Simulation summary

Within r2SCAN, Sn3Pd12Y [P4/mmm, #123] is found to have an Y-site Vzz of 0.51 ×10²¹ V/m² and an asymmetry parameter of the electric field gradient at Y of 0.00. Measurements on SrSi2 (cubic, P4332) find a density of 3.35 g/cm³. Within r2SCAN, SrSi2 [P6_3/mmc, #194] is found to have a cell length a of 3.977 Å, a c of 10.18 Å, a mass per unit volume of 3.423 g cm⁻³ and a mean NN distance of 2.659 Å. Within PET-OMAD-S (machine-learned potential), YSi2 [I4/mmm] (remark: without LO-TO splitting) is found to have a highest-frequency Γ mode without LO–TO splitting of 489 cm^-1. C7H2Ag2O6 [C2/c, #15] was studied in r2SCAN + spin-orbit coupling, where its intrinsic Seebeck coefficient along the direction of highest electrical conductivity at 900 K equals 259 μV K⁻¹ and its intrinsic thermopower along the second most conductive direction at 900 K equals 894 μV K⁻¹. melt-quenched amorphous silicon-tellurium-selenium (33 at.% Si, 49 at.% Te and 18 at.% Se) was studied in r2SCAN+rVV10 (remark: a learned potential made the glass), where its dens. equals 4.06 g cm⁻³. Within r2SCAN, CrMnP [P-62m] is found to have an interband ε2 at 0.5 eV of 25, an interband ε2 at 0.75 eV of 31, an interband ε2 at 1 eV of 25, an interband ε2 at 1.25 eV of 26, an interband ε2 at 1.5 eV of 26 and an interband ε2 at 2 eV of 19. Within r2SCAN, WTaCsO6 [Imma, #74] is found to have a Cs 5p orbital occupancy per atom of 6.0, a cesium 5p band centre (filled states only, valence band top at zero) of -6.18 eV, a Ta 5d orbital occupancy per atom of 2.3, a tantalum 5d band centre (filled states only, valence band top at zero) of -3.34 eV, a W 5d orbital occupancy per atom of 3.0 and a tungsten 5d band centre (filled states only, valence band top at zero) of -4.17 eV. Within r2SCAN with HSE06 band edges, Al on Mg's site in BaSrMgSi2O7 [P21] (in the growth that favours it most) is found to have an E_form at the VBM (q = +1) of -4.22 eV and an E_form at the VBM (q = -1) of 7.86 eV. Within r2SCAN+rVV10, Mg4TeSe2S [P-4m2, #115] (T/K = 300) is found to have a cutoff frequency for 50% of the phonon heat transport in 100 nm grains of 64 cm^-1 and a cutoff frequency for 90% of the phonon heat transport in 100 nm grains of 129 cm^-1. Within r2SCAN+rVV10 shifted to the HSE06 gap, RbAu2SbSe4 [I222] is found to have a calculated absorption onset energy minus bandgap of 0.63 eV, a direct absorption onset at α = 10 μm⁻¹ of 2.27 eV, a 589 nm absorption coefficient due to k-conserving transitions of 6.2 per μm and an ideal solar cell efficiency for a 0.5 μm thick absorber with direct absorption only of 17.7 %. The (100) surface plane of VO3 [C2/m, #12] (O termination above O, from the bulk band edges) was studied in r2SCAN+rVV10, where its VBM depth below vacuum equals 7.0 eV. A vacancy on the rubidium sublattice in NASICON-type RbZr2P3O12 (growth conditions giving the lowest defect formation energy) was studied in r2SCAN with HSE06 band edges (remark: further charges may be stable), where its formation energy with the Fermi level at midgap equals -0.55 eV. Within r2SCAN, the (111) surface plane of Sn2Ir [Fm-3m, #225] (Sn termination above Ir) is found to have a γ_surf of 0.8 J m-2. Within r2SCAN+rVV10, Au2InAsSe4 [P1] is found to have a calculated direct band gap of 1.18 eV and a calculated band gap including spin-orbit coupling of 0.87 eV. Mo2NaK3O8 [C2/c, #15] was studied in r2SCAN, where its electron effective mass equals 5.30 m₀. Within HSE06, Zn4MnSe5 [Cm] is found to have a calculated bandgap energy of 2.5 eV. A sheet of In2SeS (two layers, parallel, S over a hollow) was studied in r2SCAN+D3(BJ), where its bilayer E_bind per unit area equals 0.249 J m-2. ZrSnSe2S2 [Pmn21] was studied in r2SCAN+rVV10, where its Zr-site Vzz equals 6.59 ×10²¹ V/m², its asymmetry parameter of the electric field gradient at Zr equals 0.07, its size of the Zr NMR quadrupolar coupling CQ equals 28.1 MHz, its maximum zirconium nuclear quadrupole resonance (NQR) frequency equals 8.41 MHz, its Sn-site Vzz equals 8.65 ×10²¹ V/m² and its asymmetry parameter of the electric field gradient at Sn equals 0.10. Au2PtBa2 [C2/m, #12] was studied in r2SCAN, where its formation energy equals -0.8 eV/atom. As measured, Fe3Co (phase not stated) has a saturation magnetisation of 2.504 T (298 K). Fe3Co [P21/m] was studied in r2SCAN + spin-orbit coupling, where its spin magnetization equals 2.49 T. Within r2SCAN+rVV10, a random mixed crystal of SixCr1−xSe2 (x = 0.875) [P2_1/c, #14] is found to have an alloy formation energy relative to the end members of 7.9 meV atom⁻¹, a mixing enthalpy interaction parameter of 0.217 eV per shared site, a spin magnetisation per atom of 0.08 μ_B/atom, a mass per unit volume of 3.87 g cm⁻³ and a relative volume deviation from Vegard's law of 0.1 %. Within r2SCAN+U, K4AgPu3O12 [C2/m] is found to have an average QTAIM atomic volume of K of 18.6 Å3, an average QTAIM atomic volume of Ag of 17.9 Å3, an average QTAIM atomic volume of Pu of 13.5 Å3 and an average QTAIM atomic volume of O of 14.9 Å3. Se vacancy in GaSe2 [P1] (site 1a at 0.5 0.89 0.24, in the growth that favours it most) was studied in r2SCAN+rVV10 with HSE06 band edges (remark: From another starting structure this defect rearranged the whole cell, so a lower form exists, its energies are upper limits, and its levels may be wrong), where its formation energy with the Fermi level at midgap equals 0.85 eV. Within PBEsol, SnAgMn2Se4 [I-42m, #121] is found to have an electronic DOS in a window of about ±0.2 eV centered on the Fermi energy of 0.542 states/eV per atom and a maximum spin magnetic moment on a single atom of 3.890 μ_B. Within PBEsol, Zn3MgCdS2Te3 [Cm, #8] (remark: doubtful) is found to have a ⟨ε∞⟩ of 7.351 and a n∞ (orientational average) of 2.711. melt-quenched amorphous IZO (In:Zn = 86:14) was studied in r2SCAN+rVV10 (remark: a learned potential made the glass; this method failed its lab check; its conductivities tend to be low), where its Allen-Feldman thermal conductivity at 300 K equals 0.803 W/mK and its α(300 K) equals 0.318 mm²/s. Within r2SCAN, NbO5As [Pnma, #62] is found to have a hole effective mass along [010] of 1.0 m₀, a c-axis hole effective mass of 14 m₀ and a mh* along a of 28 m₀. Within r2SCAN, Cs2Zn3Zr2S8 [P-1] is found to have a ⟨ε∞⟩ of 4.988 and a n∞ (orientational average) of 2.233. Within r2SCAN+rVV10 shifted to the HSE06 gap, C9H8N2O [P2_1, #4] is found to have a direct absorption onset at α = 1 μm⁻¹ of 3.44 eV, a calculated absorption onset energy minus bandgap of 0.04 eV, a direct absorption onset at α = 10 μm⁻¹ of 3.47 eV, a 589 nm absorption coefficient due to k-conserving transitions of 0.00 per μm and an ideal solar cell efficiency for a 0.5 μm thick absorber with direct absorption only of 1.5 %. Within r2SCAN+rVV10, KNiNpSe3 [P21/m] is found to have a net magnetization of 0.0 μ_B/atom. Within r2SCAN, GaAg5Ca6 [Cmmm, #65] is found to have a reflectance at 450 nm of 43 %, a reflectance at 550 nm of 60 %, a reflectance at 633 nm of 70 % and a reflectance at 650 nm of 71 %. When MgSnO3 (phase not stated) is measured, the optical gap is 3.38 eV (film, direct allowed, spray-deposited from 1:1 Mg:Sn solution, annealed at 500 C, Tauc plot). ilmenite-type MgSnO3 [R-3] was studied in HSE06, where its calculated direct band gap equals 4.73 eV, its calculated band gap including spin-orbit coupling equals 4.51 eV and its calculated SOC-corrected minimum direct gap equals 4.72 eV.